* lithium lanthanum iron oxide LiLa₂FeO₆ (R3̄, rhombohedral): HSE06 volume of the conventional unit cell (hexagonal axes) 335.4 Å³, number of atoms in the cell 30, volume per atom 11.18 Å³
* Ni-In-Al compound Ni₂InAl (P4/mmm, tetragonal): LDA volume of the conventional unit cell (4 atoms) 52.22 Å³
* zinc-blende AlAs (F-43m): GFN1-xTB (tight binding) volume of the conventional unit cell 173.6 Å³, number of atoms in the cell 8
* BaCO3 (R32): PBE volume of the conventional unit cell (hexagonal axes, 15 atoms) 270.0 Å³
* rubidium gold iridium bromide Rb₂AuIrBr₆ (Fm3̄m, cubic): r2SCAN+rVV10 volume of the conventional unit cell (40 atoms) 1164 Å³
* Sc₇Ga(AsO₄)₈ (C2/m, monoclinic): r²SCAN volume of the conventional unit cell 1203 Å³, number of atoms in the cell 96, volume per atom 12.53 Å³
* LaSbO₄ (P2₁/c, monoclinic): r²SCAN volume of the conventional unit cell (Z = 4) 330.5 Å³
* VCoSi (F-43m): PBEsol volume of the conventional unit cell (Z = 4) 154.1 Å³
* ScSbTi₄O₁₁ (Cm, monoclinic): optPBE-vdW volume of the conventional unit cell 420.8 Å³, number of formula units Z 2, volume per atom 12.38 Å³
* sodium niobium sulfide NaNbS₃ (R3c, rhombohedral): PBE volume of the conventional unit cell (hexagonal axes, Z = 6) 662.8 Å³
* Zr-Ru-In compound Zr₄Ru₅In (P4/mmm, tetragonal): r²SCAN volume of the conventional unit cell 171.7 Å³, number of atoms in the cell 10
* niobium telluride Nb₂Te₅ (Cmmm, orthorhombic): MACE-MPA-0 (machine-learned potential) volume of the conventional unit cell 498.8 Å³, number of atoms in the cell 14
* MgZn₂HgSSe₃ (Pm, monoclinic): PBEsol volume of the conventional unit cell 191.9 Å³, number of formula units Z 1
* barium strontium oxide Ba₃Sr₄O₇ (Immm, orthorhombic): optB88-vdW volume of the conventional unit cell (Z = 2) 548.1 Å³, volume per atom 19.57 Å³
* nickel manganese iron oxide NiMn₂FeO₆ (R3, rhombohedral): r²SCAN volume of the conventional unit cell (hexagonal axes) 577.2 Å³, number of atoms in the cell 60
* calcium gallium oxide Ca₃Ga₂O₆ (R3̄c, rhombohedral): SevenNet-0+D3(BJ) (machine-learned potential) volume of the conventional unit cell (hexagonal axes, 66 atoms) 904.1 Å³